According to DFT-r2SCAN, Fe3As (Pm-3m) has a volume of 12.7 Å³/atom.